DFT results

## Ni₂AsPO₈ (Imm2, no. 44)
r2SCAN meta-GGA results
volume of the conventional unit cell: 212.3 Å³
number of atoms in the cell: 24
volume per atom: 8.845 Å³

## AgCuAl6 (Fm-3m)
r2SCAN meta-GGA results
cell volume: 498.8 Å³
number of formula units Z: 4

## HfRuRhIn (F4̄3m, no. 216)
MACE-MPA-0 (machine-learned potential) results
unit-cell volume: 269.0 Å³
number of atoms in the cell: 16

## Rb3TcO4 (I-42m)
DFT (PBEsol) results
unit-cell volume: 331.7 Å³
number of formula units Z: 2
volume per atom: 20.73 Å³

## LiMgH₃ (R3̄, no. 148)
r2SCAN meta-GGA results
conventional cell volume (hexagonal axes, 30 atoms): 287.7 Å³

## GaB₃N₃P (P3m1, no. 156)
GFN1-xTB (tight binding) results
remark: doubtful: it relaxed to a cell whose proportions differ from the given one's by over 8%
unit cell volume (8 atoms): 89.82 Å³

## Rb₃Tl₇Bi₄ (C2/m, no. 12)
r2SCAN+rVV10 results
volume of the unit cell (Z = 2): 985.6 Å³

## TlMo3S3 (P63/m)
HSE06 hybrid DFT results
unit cell volume (Z = 2): 303.1 Å³
volume per atom: 21.65 Å³

## Ba2MgRh (R3m)
MACE-MPA-0 (machine-learned potential) results
volume of the unit cell (hexagonal axes): 478.0 Å³
number of formula units Z: 3
volume per atom: 39.83 Å³

## BaCa₆ (R3̄, no. 148)
HSEsol results
unit-cell volume (hexagonal axes, Z = 3): 952.1 Å³
volume per atom: 45.34 Å³

## SnTiO₂S₂ (Cmmm, no. 65)
DFT (PBEsol) results
unit cell volume: 186.4 Å³
number of formula units Z: 2

## orpiment (As₂S₃)
r2SCAN+D3(BJ) results
cell volume V (Z = 4): 470.2 Å³

## In₂V₂Te₅ (P3m1, no. 156)
r2SCAN+rVV10 results
unit-cell volume: 261.4 Å³
number of atoms in the cell: 9

## PrRhIn (P6̄2m, no. 189)
r2SCAN meta-GGA results
cell volume (Z = 3): 204.8 Å³
volume per atom: 22.75 Å³

## Ca2YInTe5 (P21)
DFT (PBE) results
unit cell volume (Z = 2): 591.6 Å³

## Ti₅MoSb₃ (P6₃/mcm, no. 193)
r2SCAN meta-GGA results
unit-cell volume: 324.5 Å³
number of formula units Z: 2